First-principles data

La₄YAu₅ intermetallic [P4/mmm] was studied in r²SCAN, where its plasma frequency equals 4.62 eV, its rms Fermi velocity equals 5.51 ×10⁵ m/s, its resistivity times mean free path equals 13.6 ×10⁻¹⁶ Ω m², its lowest plasma frequency equals 3.46 eV, its highest plasma frequency equals 5.10 eV and its resistivity times mean free path along best axis equals 11.5 ×10⁻¹⁶ Ω m².
La₂PtAuAl₆ intermetallic [P4mm] was studied in r²SCAN, where its plasma frequency equals 3.97 eV, its rms Fermi velocity equals 5.49 ×10⁵ m/s, its resistivity times mean free path equals 18.7 ×10⁻¹⁶ Ω m², its lowest plasma frequency equals 3.41 eV, its highest plasma frequency equals 4.22 eV and its resistivity times mean free path along best axis equals 17.1 ×10⁻¹⁶ Ω m².
yttrium cobalt silicide (Y₁₂Co₆Si) [Im3̄] was studied in r²SCAN, where its plasma frequency equals 1.03 eV, its rms Fermi velocity equals 1.39 ×10⁵ m/s, its resistivity times mean free path equals 73.0 ×10⁻¹⁶ Ω m² and its spin polarisation of current equals 38 %.
Within r²SCAN, MgNi₆Zn₅ intermetallic [Immm] is found to have a plasma frequency of 5.74 eV, a rms Fermi velocity of 7.42 ×10⁵ m/s, a resistivity times mean free path of 11.5 ×10⁻¹⁶ Ω m², a lowest plasma frequency of 4.80 eV, a highest plasma frequency of 7.25 eV and a resistivity times mean free path along best axis of 7.25 ×10⁻¹⁶ Ω m².